Q: What does DFT (PBEsol) give for PdCoIr2Si2 (P3m1, trigonal)?
A: The unit cell volume is 155.4 Å³ and the number of formula units Z is 2.

Task: estimate the DFT (r2SCAN) result for K2FCl (R-3m, rhombohedral).
Answer: unit cell volume (hexagonal axes) 291.6 Å³, number of formula units Z 3 and volume per atom 24.30 Å³

Task: estimate the GFN1-xTB (tight binding) result for SiSn (Pm, monoclinic).
Answer: volume of the unit cell 207.9 Å³ and number of formula units Z 4

Q: What does r2SCAN+D4 give for GeSi3As (P-3m1, trigonal)?
A: The volume of the unit cell is 206.8 Å³, the number of atoms in the cell is 10 and the volume per atom is 20.68 Å³.

Q: What does DFT (r2SCAN) give for PbAlBa2S6 (P4/mmm, tetragonal)?
A: The unit cell volume is 252.7 Å³ and the number of formula units Z is 1.

Task: estimate the HSE03 result for WN2 (tungsten dinitride) (R-3m, rhombohedral).
Answer: unit cell volume (hexagonal axes, Z = 3) 86.69 Å³

Task: estimate the DFT (PBEsol) result for AlInScMg (Pmmm, orthorhombic).
Answer: volume of the conventional unit cell 78.98 Å³ and number of formula units Z 1

Q: What does DFT (r2SCAN) give for Ni20Al3B6 (Fm-3m)?
A: The cell volume V (116 atoms) is 1117 Å³.

Q: What does DFT (PBEsol) give for MAB phase Mo2AlB2 (Cmmm)?
A: The unit cell volume (Z = 2) is 109.5 Å³.

Q: What does r2SCAN+rVV10 give for SnMg3Rb4Cl12 (Im-3m, cubic)?
A: The conventional cell volume is 1069 Å³ and the number of formula units Z is 2.

Task: estimate the DFT (r2SCAN) result for Pt5ZrAs (P4/mmm, tetragonal).
Answer: volume of the conventional unit cell 116.4 Å³ and number of atoms in the cell 7

Task: estimate the r2SCAN+D3(BJ) result for CuZnLi5 (C2, monoclinic).
Answer: cell volume 203.3 Å³, number of atoms in the cell 14 and volume per atom 14.52 Å³